First-principles data

## HfTaN (space group Pmn21)
r2SCAN+SOC results
unit-cell volume (6 atoms): 84.76 Å³
volume per atom: 14.13 Å³

## delafossite AgO2Sc (space group R-3m)
PET-OMat-S (machine-learned potential) results
volume of the conventional unit cell (hexagonal axes, Z = 3): 169.8 Å³

## Os2ZnZr (space group Fm-3m)
r²SCAN results
volume of the unit cell (Z = 4): 249.8 Å³

## NdIrAs (space group I41md)
GGA-PBEsol results
cell volume V (12 atoms): 246.0 Å³

## full-Heusler AlRu2Ta
PET-OMat-S (machine-learned potential) results
volume of the unit cell: 236.5 Å³
number of atoms in the cell: 16

## C4CuIr (space group Cmmm)
N12 results
unit cell volume: 128.6 Å³
number of atoms in the cell: 12

## Cd5HgTe6 (space group P31m)
GGA-PBEsol results
cell volume: 410.7 Å³
number of formula units Z: 1

## Ba3Fe4O8Br2 (space group R-3)
GGA-PBE results
conventional cell volume (hexagonal axes, 51 atoms): 1016 Å³